First-principles data

Q: What does HISS give for D022 VPd3 (I4/mmm)?
A: The calculated band gap is 0.0 eV.

Q: What does HSE12s give for the (101) surface plane of PtCu4 (I4/mmm, #139) (d_slab = 10.8 Å)?
A: The calculated band gap is 0.0 eV.

Q: What does r²SCAN+U give for Li6FeO6 (R-3, #148)?
A: The calculated band gap is 0.0 eV.

Task: estimate the r²SCAN+D3(BJ) result for BSe (R-3m, #166) ((0001)-plane biaxial strain: +1.6%, cell clamped out of plane) (remark: doubtful: a control may not isolate what it is meant to, or may not be quite as described).
Answer: calculated band gap 1.9 eV